Calculated properties

When NiC4O4·4H2O (space group No. 15) is calculated with r2SCAN+U+rVV10, the conduction-band effective mass is 3.50 m_e. We ran revPBE on barium magnesium fluoride (space group No. 36) and found that its elastic tensor component C33 is 86.3 GPa, its elastic tensor component C44 is 15.4 GPa and its elastic tensor component C66 is 25.8 GPa. When an orthorhombic yttrium orthoferrite (001)/tetragonal Si3Ge (112) [diamond structure (110)] junction is calculated with r2SCAN+rVV10, the separation work is 2.06 J m-2, the minimum atom–atom distance between film and substrate is 1.73 angstrom and the interface dipole (ID) is -1.36 eV. We ran DFT (r2SCAN) on FeCoP (space group P-62m) and found that its minimum iron–phosphorus bond distance d_min is 2.14 angstrom and its minimum cobalt–phosphorus bond distance d_min is 2.29 angstrom. When Y15C19 (space group No. 128) is calculated with DFT (r2SCAN), the G-modulus is 75.3 GPa and the elastic modulus (E) is 186 GPa. We ran DFT (r2SCAN) on KCuCrSe3 (space group P21/m) and found that its cell volume per atom is 23 Å3/atom. We ran r2SCAN+rVV10 on the C3H6KO7P(101) surface (space group No. 19) (terminated by H (out of KH), with H (out of HC), HO2 (out of KHO3), KO (out of KHO3), O, C (out of HC), P, C, H, K (out of KH) and H beneath, from the bulk band edges) and found that its surface electron affinity (EA) is 0.4 eV. When Ti5CuBi3 (space group No. 193) is calculated with DFT (r2SCAN), the plasma frequency ω_p is 2.49 eV, the r.m.s. Fermi speed is 2.92 ×10⁵ m/s, the ρ_0 × λ is 23.8 ×10⁻¹⁶ Ω m², the minimum unscreened plasma frequency is 2.14 eV, the ω_p,max is 3.08 eV and the ρ × λ (best axis) is 15.6 ×10⁻¹⁶ Ω m².